Simulation summary

When yttrium triiodide (No. 148) is calculated with r²SCAN+rVV10 (remark: without LO-TO splitting), the top zone-centre optical mode is 191 cm-1. When CuZn2GaS4 (I-42m) is calculated with DFT (r2SCAN) (remark: without LO-TO splitting), the top zone-centre optical mode is 354 cm-1. When LaAuGa (P63/mmc) is calculated with PET-OMat-S (machine-learned potential) (remark: without LO-TO splitting), the top zone-centre optical mode is 163 cm-1.